DFT results

compound; space group; method; remark; lifetime of holes at 2 eV by G0W0 [fs]; inelastic mean free path of holes at 2 eV by G0W0 [nm]
AlB2-type ZrB₂; P6/mmm, #191; G0W0@r²SCAN; a lower bound; 32.9; 20.2